Calculated properties

SnAgYS$_3$ (space group C2/m, no. 12) was studied in r2SCAN shifted to the HSE06 gap, where its calculated onset–gap separation (E$_{onset}$ − E$_{gap}$) equals 0.45 eV, its direct absorption edge (α = 10 μm⁻¹) equals 2.71 eV, its absorption coefficient at 589 nm from direct transitions equals 2.5 per μm and its ideal solar cell efficiency η (thickness L = 0.5 μm, direct absorption) equals 16.9 %.
rhombohedral LaRbS2 (space group No. 166) was studied in r2SCAN+rVV10 (remark: without LO-TO splitting), where its ω$_{max}$(Γ) equals 246 cm-1.
Within DD-RSH-CAM, C vacancy in CaC2 (space group I4/mmm) is found to have an E(+/0) - E$_{VBM}$ of 2.51 eV and an E$_{CBM}$ - E(+/0) of 1.42 eV.
Dy$_{6}$CoTe$_{2}$ (space group P$\bar{6}$2m) was studied in r2SCAN+rVV10 (remark: 4f moments left out), where its volume scaling exponent of the magnetic moment equals 4.20 and its bulk modulus B equals 63.0 GPa.
ZnCu$_2$F$_8$ (space group P4/mcc, no. 124) was studied in r2SCAN, where its average QTAIM atomic volume of Zn equals 8.3 Å3, its average QTAIM atomic volume of Cu equals 8.8 Å3 and its average QTAIM atomic volume of F equals 12.6 Å3.
Nb$_2$Cu$_3$O$_8$ (space group P$\bar{1}$, no. 2) (at T = 300 K) was studied in r2SCAN, where its phonon frequency below which 50% of the heat is carried for a grain size of 100 nm equals 65 cm-1 and its phonon frequency below which 90% of the heat is carried for a grain size of 100 nm equals 258 cm-1.
amorphous 77.3HfO$_2$·22.7Al$_2$O$_3$ was studied in r2SCAN+rVV10 (remark: a learned potential made the glass), where its Cahill minimum lattice thermal conductivity at room temperature equals 1.0 W/m·K, its Cahill-Pohl lower limit to the thermal conductivity at high T equals 1.2 W/m·K, its longitudinal sound speed c$_L$ equals 5.25 km s⁻¹ and its transverse speed of sound equals 2.78 km s⁻¹.
La6Pt3Ag (space group P21/m) was studied in r2SCAN, where its atomic volume equals 31.7 A^3/atom.